First-principles data

Q: What does PBEsol give for α-Ti (P63/mmc)?
A: The density of states N(E) averaged over approximately EF ± 0.2 eV is 1.066 states/eV per atom, the mean magnitude of the group velocity on the Fermi surface is 2.748 10⁵ m/s, the modulus of rigidity (Hill average) is 45.26 GPa, the isotropic Young's modulus in the Voigt–Reuss–Hill (VRH) scheme is 120.5 GPa, the single-crystal elastic constant C11 is 180.0 GPa and the single-crystal elastic constant C12 is 92.88 GPa.
Experiment gives it a shear modulus of 45.6 GPa (α), a Young's modulus of 103 GPa (in compression), a C11 of 162 GPa (hexagonal, single crystal, 298 K) and a C12 of 92 GPa (α, hexagonal close-packed, single crystal, 298 K, adiabatic).